{"formula": "AgHg5Pd6", "sg": "P2/m, no. 10", "xc": "Meep, on r²SCAN", "WGP ER (λ = 248 nm) [dB]": 21.8, "transmittance of the wire-grid polariser at a wavelength of 248 nm [%]": 43}
{"formula": "MgN3Ti2", "sg": "P-3m1, no. 164", "xc": "Meep, on r²SCAN", "WGP ER (λ = 248 nm) [dB]": 37.7, "transmittance of the wire-grid polariser at a wavelength of 248 nm [%]": 44}
{"formula": "1T-Te2Ti", "xc": "Meep, on r²SCAN", "WGP ER (λ = 248 nm) [dB]": 22.3, "transmittance of the wire-grid polariser at a wavelength of 248 nm [%]": 44}